## ZnCo2S4 (C2/m)
r2SCAN meta-GGA results
remark: the crystal is unstable
energy given off on taking up O2: 4.25 eV per molecule

## sulvanite-type Cu3TaSe4
r2SCAN meta-GGA results
energy given off on taking up O2: 5.75 eV per molecule
mass that the first step takes up as O2: 5.8 %